VNi [I41/amd, tetragonal] by PBEsol => energy relative to the CsCl type structure -99.73 meV/atom, Poisson's ratio (Hill average) 0.348, longitudinal speed of sound in a polycrystal 6.290 km/s, transverse speed of sound in a polycrystal 3.035 km/s, elastic Debye temperature 447.9 K